DFT results

Task: estimate the r²SCAN result for RuRhCo2Ni (Cm, No. 8).
Answer: conventional cell volume 121.4 Å³ and number of formula units Z 2

Task: estimate the PET-MAD-S 1.6+D3(BJ) (machine-learned potential) result for C14H24Pb2 (C2/m).
Answer: unit cell volume (80 atoms) 891.1 Å³

Q: What does GGA-PBEsol give for RuMo2 (I4/mmm, No. 139)?
A: The unit cell volume (6 atoms) is 88.75 Å³.

Q: What does r²SCAN give for AuBO2 (I-4m2, No. 119)?
A: The unit cell volume (Z = 2) is 80.16 Å³.